Computed values

Crystal & Space group & Theory & Result \\
\hline
triclinic Li₄Ge₅O₁₂ & P-1 & DFT (r2SCAN) & electron effective mass 0.45 m₀ \\
monoclinic Y₂TeSeF₂ & C2/m & hybrid DFT (HSE06) & theoretical band gap E_g 1.60 eV \\